DFT results

compound & space group & theory & remark & total spin moment per formula unit [μB] \\
\hline
Ir16ZnAl15 & Fm-3m & r2SCAN meta-GGA & - & 0.00 \\
tetragonal Ag$_{3}$O$_{4}$U & I4/mmm, No. 139 & r2SCAN meta-GGA & another spin order may be lower & 0.99 \\
BaTaN2 & P21/m & r²SCAN+rVV10 & - & 0.00 \\
hexagonal GeHf$_{2}$Mn$_{3}$ & P6$_{3}$/mmc, No. 194 & HISS & other calculations of this phase find no net moment & 8.25 \\
cubic Fe$_{3}$Sn & Pm$\bar{3}$n, No. 223 & PBEsol+SOC & another spin order may be lower & 7.46 \\
rhombohedral Co$_{2}$Fe$_{2}$Pt & R3m, No. 160 & r2SCAN meta-GGA & another spin order may be lower & 9.95 \\
orthorhombic AsCsSnTe & Pmn2$_{1}$, No. 31 & r²SCAN+rVV10 & - & 0.00 \\
cubic AlFe$_{4}$Zr & F$\bar{4}$3m, No. 216 & r2SCAN meta-GGA & - & 7.49 \\
tetragonal Cr$_{2}$CuPt$_{9}$ & P4/mmm, No. 123 & DFT (PBEsol) & another spin order may be lower & 4.66 \\
CoNi12Au3 & P4/mmm & DFT-LDA & another spin order may be lower & 8.07 \\
Pt2Se3 & R-3m & r²SCAN+rVV10 & - & 0.00 \\
monoclinic Bi$_{3}$S$_{4}$SbSe$_{3}$Te & Cm, No. 8 & vdW-DF-cx & - & 0.00 \\